First-principles data

Formula; Space group; Case; Functional; Remark; Result
LaSbO4; P21/c; 121Sb Mössbauer spectrum; r2SCAN; -; "isomer shift against InSb (Sb) 7.99 mm/s; quadrupole coupling (Sb) -1.61 mm/s; field gradient Vzz (Sb) 3.67 ×10²¹ V/m²; field gradient's asymmetry (Sb) 0.82"
BaNd2O4; Pnma; -; r2SCAN; -; bulk modulus 102 GPa
tetragonal LiGeBO4; I-4, no. 82; -; r2SCAN; -; "electron Frohlich coupling 1.77; electron polaron binding 174 meV; electron polaron mass 0.83 m_e; mean longitudinal polar phonon 96 meV"
Li4MnFeO6; C2; -; HSE06; -; theoretical band gap 1.69 eV
hexagonal NaNd3GeS7 (0001) surface; P63, no. 173; Ge-terminated, with 3 S (out of NaS3) and 3 S beneath and, on the other side, terminated by Na (out of NaS3), with S, 3 Nd, 3 S, NaS3 and S beneath; r2SCAN; -; "mean surface energy 0.84 J/m²; mean tensile surface stress averaged over directions 1.1 N/m"
tetragonal LaRhC2; P41, no. 76; -; HSE06 with spin–orbit coupling; -; "undoped Seebeck coefficient with scattering by density of states (300 K) 2 μV/K; undoped Seebeck coefficient with scattering by density of states (600 K) 39 μV/K; undoped Seebeck coefficient with scattering by density of states (900 K) 58 μV/K"
YInO3; P63cm; -; r2SCAN; -; "density 5.97 g/cm³; energy above competing phases 4 meV/atom; cohesive energy 5.87 eV/atom"
cubic NiGaSn; F-43m, no. 216; -; r2SCAN; -; phonon energy below which half of the resistivity at 77 K lies 15 meV
MgV2O6(001) deposited on MoSe2(0001); -; -; r2SCAN+rVV10; -; "work of separation 0.239 J/m²; shortest distance across 3.14 Å; interface dipole -0.0407 eV"
C18H8Cl2CuI2N2O2; P21/c; -; r2SCAN+rVV10; -; "electrons per atom (filled shells, N 2p) 3.3; band centre from the valence band top (filled shells, N 2p) -5.53 eV; electrons per atom (filled shells, H 1s) 0.6; band centre from the valence band top (filled shells, H 1s) -6.65 eV; electrons per atom (filled shells, Cu 3d) 9.3; band centre from the valence band top (filled shells, Cu 3d) -2.84 eV"
orthorhombic Rb2NaInP2; Ibam, no. 72; -; HSE06; -; theoretical band gap 1.79 eV
triclinic In2SiS3; P-1, no. 2; p-type conduction; HSE06 with spin–orbit coupling; -; "Seebeck coefficient at 300 K (doping 1e+18 per cm³) 452 μV/K; Seebeck coefficient at 300 K (doping 1e+19 per cm³) 256 μV/K; Seebeck coefficient at 300 K (doping 1e+20 per cm³) 83 μV/K; Seebeck coefficient at 300 K (doping 1e+21 per cm³) 17 μV/K"
tetragonal Sc5Ru4Rh; P4/mmm, no. 123; niobium on the scandium site (Nb_Sc) (site 2 of 3), 1 out of 20; r2SCAN+SOC; -; density of states within about 0.4 eV of the Fermi level 0.660 states/eV per atom
Hf(10-11) deposited on AlAs(110); -; -; r2SCAN+rVV10; this method failed a lab check: work of separation; work of separation 2.50 J/m²
hexagonal Nb4AuSnC2; P-6m2, no. 187; -; r2SCAN; -; "mean Bader basin volume (Nb) 13.4 Å³; mean Bader basin volume (Au) 23.2 Å³; mean Bader basin volume (Sn) 23.9 Å³; mean Bader basin volume (C) 11.4 Å³"
rhombohedral Zn2SeTe; R3m, no. 160; ordered, space group R3m, 12% unlike pairs; HSE06; -; "density 5.391 g/cm³; mean distance to the nearest neighbour 2.535 Å; lattice constant a 4.190 Å; lattice constant c 82.01 Å"
triclinic C10H17NO5S; P-1, no. 2; -; r2SCAN+rVV10 shifted to the HSE06 gap; -; "onset of direct absorption at 1 per μm 6.49 eV; theoretical onset above band gap 0.23 eV; onset of direct absorption at 10 per μm 7.27 eV; direct absorption at 589 nm 0.00 per μm; efficiency of an ideal solar cell 0.5 μm thick by direct absorption 0.0 %"
crystalline TaTiN2 on amorphous ZrO2 with 7 O/nm² between them; -; -; r2SCAN with HSE06 band edges; "a learned potential made the glass; doubtful"; hole barrier 3.094 eV
rhombohedral SrCaIrZn; R3m, no. 160; -; r2SCAN+rVV10; -; "field gradient Vzz (Sr) -1.30 ×10²¹ V/m²; field gradient's asymmetry (Sr) 0.00; quadrupole coupling size (Sr) 9.61 MHz; highest NQR line (Sr) 1.60 MHz; field gradient Vzz (Ca) 0.25 ×10²¹ V/m²; field gradient's asymmetry (Ca) 0.00"
hexagonal PrAgPb (0001) surface; P63mc, no. 186; terminated by half a plane of Pr, with Pb beneath; r2SCAN; -; work function 2.60 eV
tetragonal Ba2BiO4; I4/mmm, no. 139; -; r2SCAN; -; "mean Bader basin volume (Ba) 25.2 Å³; mean Bader basin volume (Bi) 14.1 Å³; mean Bader basin volume (O) 16.0 Å³"
monoclinic Na2MnS3; C2/m, no. 12; -; r2SCAN; -; distance to the next valence band of its spin 0.00 eV
tetragonal Sc4Rh3Pd; P4/mmm, no. 123; -; r2SCAN; -; "mean Bader basin volume (Sc) 10.3 Å³; mean Bader basin volume (Rh) 23.4 Å³; mean Bader basin volume (Pd) 23.7 Å³"
Li4CuMn3(PO4)4; Pm; -; r2SCAN+U; -; "field gradient Vzz (Cu) 19.0 ×10²¹ V/m²; field gradient's asymmetry (Cu) 0.67; quadrupole coupling size (Cu) 101 MHz; highest NQR line (Cu) 54.4 MHz"
orthorhombic RbSr2NbO5; Immm, no. 71; -; r2SCAN; -; "electron density of states mass 3.0 m_e; effective density of conduction states at 300 K 1.3e+20 per cm³; distance to the next conduction band 0.01 eV; hole mass 4.1 m_e; hole density of states mass 7.7 m_e; effective density of valence states at 300 K 5.4e+20 per cm³"
double perovskite Mn2CrSbO6; -; -; r2SCAN; -; formation energy -1.93 eV/atom
monoclinic KNa3Cu2P2; Pm, no. 6; -; HSE06; -; theoretical band gap 1.33 eV
CuAlTeSe; I212121; holes; r2SCAN with spin–orbit coupling; The undoped crystal's own electrons and holes change the coefficient by 10 μV/K or more up to 10¹⁸ per cm³ at 900 K, and the second set's often at heavier doping and lower temperature too. Those values hang on the gap, and on giving electrons and holes the same relaxation time. r2SCAN usually makes a gap too narrow. HSE06 gives these bands a gap of 1.70 eV; "Seebeck coefficient at 900 K (doping 1e+18 per cm³) 711 μV/K; Seebeck coefficient at 900 K (doping 1e+19 per cm³) 528 μV/K; Seebeck coefficient at 900 K (doping 1e+20 per cm³) 335 μV/K; Seebeck coefficient at 900 K (doping 1e+21 per cm³) 170 μV/K"
Cu2GeTe3(010) deposited on RuSe2(100); -; -; r2SCAN+rVV10; -; "shortest distance across 2.36 Å; interface dipole -0.05 eV"
orthorhombic Ag3NbSe2S2; Cmm2, no. 35; -; r2SCAN+rVV10; -; "vibrational free energy (50 K) 29 meV/atom; vibrational free energy (100 K) 23 meV/atom; vibrational free energy (200 K) -2 meV/atom; vibrational free energy (298 K) -36 meV/atom; vibrational free energy (600 K) -186 meV/atom; vibrational free energy (1000 K) -443 meV/atom"
YAG (YAG); -; vacancy on the oxygen sublattice (V_O); r2SCAN with HSE06 band edges; further charges may be stable; "unpaired electrons (charge +2) 0.00; unpaired electrons (charge +1) 1; unpaired electrons (charge 0) 0.00"
monoclinic Bi2IrSe5; P21/m, no. 11; -; r2SCAN+rVV10; -; theoretical least direct gap 1.00 eV